Calculated properties

[r²SCAN] Al₃CuHf₃Ge₂ (space group P6̄2m, no. 189) (remark: metallic, and in good metals electrons carry most of the heat): bulk/shear modulus ratio = 1.82, compressional wave velocity = 5.06 km s⁻¹, S-wave velocity VS = 2.85 km s⁻¹, Debye sound velocity vD = 3.17 km s⁻¹, ΘD = 370 K, κL,min = 0.92 W/m-K
[r²SCAN] BaSrAu2Sn (space group C2): density of states within about 0.4 eV of the Fermi energy = 0.329 states/eV per atom, enthalpy of mixing ΔH_mix from the Immm end members Ba₂Au₂Sn and Sr₂Au₂Sn = 10.54 meV per atom